Calculated properties

| formula | symmetry | theory | remark | result |
|---|---|---|---|---|
| Ta2PdSe2S4 | #12 | HSE06 + SOC | - | undoped Seebeck coefficient with scattering by density of states (300 K) 76 μV/K; undoped Seebeck coefficient with scattering by density of states (600 K) 67 μV/K; undoped Seebeck coefficient with scattering by density of states (900 K) 62 μV/K |
| Ca2Mg2As2O | I4/mmm | r2SCAN + SOC | - | undoped Seebeck coefficient with scattering by density of states (900 K) -744 μV/K |
| NdRh3C | Pm-3m | r2SCAN + SOC | The undoped crystal's own electrons and holes change the coefficient by 10 μV/K or more up to 10²¹ per cm³ at 300 K, up to 10²¹ at 600 K and up to 10²¹ at 900 K, and the second set's often at heavier doping and lower temperature too. Those values, of which some even have their sign reversed, hang on the overlap, and on giving electrons and holes the same relaxation time. r2SCAN can close a real gap. In the DFT code and without spin-orbit coupling, HSE06 gives these bands no gap | undoped Seebeck coefficient with scattering by density of states (300 K) 8 μV/K; undoped Seebeck coefficient with scattering by density of states (600 K) 21 μV/K; undoped Seebeck coefficient with scattering by density of states (900 K) 29 μV/K |
| LuBiO4 | #15 | r2SCAN + SOC | The undoped crystal's own electrons and holes change the coefficient by 10 μV/K or more up to 10¹⁹ per cm³ at 900 K, and the second set's often at heavier doping and lower temperature too. Those values, of which some even have their sign reversed, hang on the gap, and on giving electrons and holes the same relaxation time. r2SCAN usually makes a gap too narrow. HSE06 gives these bands a gap of 2.07 eV | undoped Seebeck coefficient with scattering by density of states (600 K) -794 μV/K; undoped Seebeck coefficient with scattering by density of states (900 K) -510 μV/K |
| Cu2BeSiTe4 | #121 | r2SCAN + SOC | The undoped crystal's own electrons and holes change the coefficient by 10 μV/K or more up to 10¹⁸ per cm³ at 300 K, up to 10¹⁹ at 600 K and up to 10²⁰ at 900 K, and the second set's often at heavier doping and lower temperature too. Those values, of which some even have their sign reversed, hang on the gap, and on giving electrons and holes the same relaxation time. r2SCAN usually makes a gap too narrow. HSE06 gives these bands a gap of 0.64 eV | undoped Seebeck coefficient with scattering by density of states (300 K) 106 μV/K; undoped Seebeck coefficient with scattering by density of states (600 K) -13 μV/K; undoped Seebeck coefficient with scattering by density of states (900 K) -23 μV/K |
| Ca3SiO | #74 | r2SCAN + SOC | The undoped crystal's own electrons and holes change the coefficient by 10 μV/K or more up to 10¹⁸ per cm³ at 600 K and up to 10¹⁹ at 900 K, and the second set's often at heavier doping and lower temperature too. Those values hang on the gap, and on giving electrons and holes the same relaxation time. r2SCAN usually makes a gap too narrow. HSE06 gives these bands a gap of 0.58 eV | undoped Seebeck coefficient with scattering by density of states (300 K) -72 μV/K; undoped Seebeck coefficient with scattering by density of states (600 K) -30 μV/K; undoped Seebeck coefficient with scattering by density of states (900 K) -8 μV/K |
| GaTe | #160 | r2SCAN + SOC | The undoped crystal's own electrons and holes change the coefficient by 10 μV/K or more up to 10¹⁸ per cm³ at 600 K and up to 10¹⁹ at 900 K, and the second set's often at heavier doping and lower temperature too. Those values hang on the gap, and on giving electrons and holes the same relaxation time. r2SCAN usually makes a gap too narrow. HSE06 gives these bands a gap of 0.87 eV | undoped Seebeck coefficient with scattering by density of states (300 K) 460 μV/K; undoped Seebeck coefficient with scattering by density of states (600 K) 193 μV/K; undoped Seebeck coefficient with scattering by density of states (900 K) 118 μV/K |
| Ba2Sr2P2O | #139 | HSE06 + SOC | - | undoped Seebeck coefficient with scattering by density of states (600 K) -638 μV/K; undoped Seebeck coefficient with scattering by density of states (900 K) -546 μV/K |
| LaCuSn | #194 | HSE06 + SOC | - | undoped Seebeck coefficient with scattering by density of states (600 K) 13 μV/K; undoped Seebeck coefficient with scattering by density of states (900 K) 23 μV/K |
| AuP | #74 | r2SCAN + SOC | The undoped crystal's own electrons and holes change the coefficient by 10 μV/K or more up to 10¹⁸ per cm³ at 600 K and up to 10¹⁹ at 900 K, and the second set's often at heavier doping and lower temperature too. Those values hang on the gap, and on giving electrons and holes the same relaxation time. r2SCAN usually makes a gap too narrow. HSE06 gives these bands a gap of 1.19 eV | undoped Seebeck coefficient with scattering by density of states (600 K) -647 μV/K; undoped Seebeck coefficient with scattering by density of states (900 K) -432 μV/K |
| SnGe7Te8 | R3m | r2SCAN + SOC | The undoped crystal's own electrons and holes change the coefficient by 10 μV/K or more up to 10¹⁸ per cm³ at 600 K and up to 10¹⁹ at 900 K, and the second set's often at heavier doping and lower temperature too. Those values hang on the gap, and on giving electrons and holes the same relaxation time. r2SCAN usually makes a gap too narrow. HSE06 gives these bands a gap of 0.53 eV | undoped Seebeck coefficient with scattering by density of states (300 K) 399 μV/K; undoped Seebeck coefficient with scattering by density of states (600 K) 119 μV/K; undoped Seebeck coefficient with scattering by density of states (900 K) 84 μV/K |
| In4GeS4 | #205 | r2SCAN + SOC | - | undoped Seebeck coefficient with scattering by density of states (900 K) -860 μV/K |
| BaBiSe2F | #129 | HSE06 + SOC | - | undoped Seebeck coefficient with scattering by density of states (300 K) -740 μV/K; undoped Seebeck coefficient with scattering by density of states (600 K) -440 μV/K; undoped Seebeck coefficient with scattering by density of states (900 K) -331 μV/K |
| Sr2CuZn2P3 | #194 | HSE06 + SOC | - | undoped Seebeck coefficient with scattering by density of states (600 K) 423 μV/K; undoped Seebeck coefficient with scattering by density of states (900 K) 350 μV/K |
| BaSr2As4 | #43 | HSE06 + SOC | - | undoped Seebeck coefficient with scattering by density of states (600 K) -908 μV/K; undoped Seebeck coefficient with scattering by density of states (900 K) -608 μV/K |
| Ag3Sc3TiS8 | R-3m | HSE06 + SOC | - | undoped Seebeck coefficient with scattering by density of states (900 K) 864 μV/K |
| HgBeSe2 | #122 | HSE06 + SOC | - | undoped Seebeck coefficient with scattering by density of states (900 K) -978 μV/K |
| Pb2Te3 | #15 | HSE06 + SOC | - | undoped Seebeck coefficient with scattering by density of states (300 K) -112 μV/K; undoped Seebeck coefficient with scattering by density of states (600 K) -147 μV/K; undoped Seebeck coefficient with scattering by density of states (900 K) -100 μV/K |
| Ag2HgSnSe2S2 | #42 | r2SCAN + SOC | The undoped crystal's own electrons and holes change the coefficient by 10 μV/K or more up to 10¹⁹ per cm³ at 300 K, up to 10²⁰ at 600 K and up to 10²⁰ at 900 K, and the second set's often at heavier doping and lower temperature too. Those values, of which some even have their sign reversed, hang on the gap, and on giving electrons and holes the same relaxation time. r2SCAN usually makes a gap too narrow. HSE06 gives these bands a gap of 0.59 eV | undoped Seebeck coefficient with scattering by density of states (300 K) -85 μV/K; undoped Seebeck coefficient with scattering by density of states (600 K) -50 μV/K; undoped Seebeck coefficient with scattering by density of states (900 K) -39 μV/K |
| Ba2Te3 | #2 | r2SCAN + SOC | The undoped crystal's own electrons and holes change the coefficient by 10 μV/K or more up to 10¹⁸ per cm³ at 900 K, and the second set's often at heavier doping and lower temperature too. Those values hang on the gap, and on giving electrons and holes the same relaxation time. r2SCAN usually makes a gap too narrow. HSE06 gives these bands a gap of 1.41 eV | undoped Seebeck coefficient with scattering by density of states (600 K) -790 μV/K; undoped Seebeck coefficient with scattering by density of states (900 K) -563 μV/K |
| AuAlTe | C2/m | r2SCAN + SOC | The undoped crystal's own electrons and holes change the coefficient by 10 μV/K or more up to 10²⁰ per cm³ at 300 K, up to 10²⁰ at 600 K and up to 10²⁰ at 900 K, and the second set's often at heavier doping and lower temperature too. Those values, of which some even have their sign reversed, hang on the overlap, and on giving electrons and holes the same relaxation time. r2SCAN can close a real gap. HSE06 gives these bands no gap | undoped Seebeck coefficient with scattering by density of states (300 K) 7 μV/K; undoped Seebeck coefficient with scattering by density of states (600 K) 26 μV/K; undoped Seebeck coefficient with scattering by density of states (900 K) 39 μV/K |
| ZnSiP | #12 | HSE06 + SOC | - | undoped Seebeck coefficient with scattering by density of states (300 K) -85 μV/K; undoped Seebeck coefficient with scattering by density of states (600 K) -97 μV/K; undoped Seebeck coefficient with scattering by density of states (900 K) -74 μV/K |
| alpha-GeSe | - | HSE06 + SOC | - | undoped Seebeck coefficient with scattering by density of states (900 K) -464 μV/K |
| BiSb3Te6 | #8 | r2SCAN + SOC | The undoped crystal's own electrons and holes change the coefficient by 10 μV/K or more up to 10¹⁸ per cm³ at 300 K, up to 10¹⁹ at 600 K and up to 10²⁰ at 900 K, and the second set's often at heavier doping and lower temperature too. Those values hang on the gap, and on giving electrons and holes the same relaxation time. r2SCAN usually makes a gap too narrow. HSE06 gives these bands a gap of 0.12 eV | undoped Seebeck coefficient with scattering by density of states (300 K) -58 μV/K; undoped Seebeck coefficient with scattering by density of states (600 K) -64 μV/K; undoped Seebeck coefficient with scattering by density of states (900 K) -62 μV/K |
| CuGa2AsS2 | #119 | HSE06 + SOC | - | undoped Seebeck coefficient with scattering by density of states (600 K) -951 μV/K; undoped Seebeck coefficient with scattering by density of states (900 K) -634 μV/K |
| Li6Nb2O7 | #2 | HSE06 + SOC | - | undoped Seebeck coefficient with scattering by density of states (900 K) -463 μV/K |
| diamond-cubic Ge | Fd-3m | r2SCAN + SOC | The undoped crystal's own electrons and holes change the coefficient by 10 μV/K or more up to 10¹⁹ per cm³ at 600 K and up to 10¹⁹ at 900 K, and the second set's often at heavier doping and lower temperature too. Those values, of which some even have their sign reversed, hang on the gap, and on giving electrons and holes the same relaxation time. r2SCAN usually makes a gap too narrow. HSE06 gives these bands a gap of 0.69 eV | undoped Seebeck coefficient with scattering by density of states (300 K) -470 μV/K; undoped Seebeck coefficient with scattering by density of states (600 K) -228 μV/K; undoped Seebeck coefficient with scattering by density of states (900 K) -151 μV/K |
| Ag2MgSnTe4 | #82 | r2SCAN + SOC | The undoped crystal's own electrons and holes change the coefficient by 10 μV/K or more up to 10¹⁸ per cm³ at 600 K and up to 10¹⁹ at 900 K, and the second set's often at heavier doping and lower temperature too. Those values, of which some even have their sign reversed, hang on the gap, and on giving electrons and holes the same relaxation time. r2SCAN usually makes a gap too narrow. HSE06 gives these bands a gap of 0.89 eV | undoped Seebeck coefficient with scattering by density of states (300 K) -808 μV/K; undoped Seebeck coefficient with scattering by density of states (600 K) -389 μV/K; undoped Seebeck coefficient with scattering by density of states (900 K) -243 μV/K |
| Ag2ZnSiTe4 | I-4 | r2SCAN + SOC | The undoped crystal's own electrons and holes change the coefficient by 10 μV/K or more up to 10¹⁸ per cm³ at 900 K, and the second set's often at heavier doping and lower temperature too. Those values hang on the gap, and on giving electrons and holes the same relaxation time. r2SCAN usually makes a gap too narrow. HSE06 gives these bands a gap of 1.38 eV | undoped Seebeck coefficient with scattering by density of states (600 K) -690 μV/K; undoped Seebeck coefficient with scattering by density of states (900 K) -415 μV/K |
| Ag2HgGeSe2S2 | Fmm2 | r2SCAN + SOC | The undoped crystal's own electrons and holes change the coefficient by 10 μV/K or more up to 10¹⁸ per cm³ at 300 K, up to 10¹⁹ at 600 K and up to 10²⁰ at 900 K, and the second set's often at heavier doping and lower temperature too. Those values, of which some even have their sign reversed, hang on the gap, and on giving electrons and holes the same relaxation time. r2SCAN usually makes a gap too narrow. HSE06 gives these bands a gap of 0.82 eV | undoped Seebeck coefficient with scattering by density of states (300 K) -331 μV/K; undoped Seebeck coefficient with scattering by density of states (600 K) -142 μV/K; undoped Seebeck coefficient with scattering by density of states (900 K) -93 μV/K |
| Ba2Sr2As2O | #139 | r2SCAN + SOC | The undoped crystal's own electrons and holes change the coefficient by 10 μV/K or more up to 10¹⁸ per cm³ at 900 K, and the second set's often at heavier doping and lower temperature too. Those values hang on the gap, and on giving electrons and holes the same relaxation time. r2SCAN usually makes a gap too narrow. HSE06 gives these bands a gap of 1.07 eV | undoped Seebeck coefficient with scattering by density of states (600 K) -345 μV/K; undoped Seebeck coefficient with scattering by density of states (900 K) -316 μV/K |
| 1T-PtS2 | - | HSE06 + SOC | - | undoped Seebeck coefficient with scattering by density of states (600 K) -498 μV/K; undoped Seebeck coefficient with scattering by density of states (900 K) -158 μV/K |